spinel mercury chromium sulfide by AM05 => m_spin(Cr) 2.66 μB [observed: ordered moment 2.71 μB (for Cr, 4.2 K)]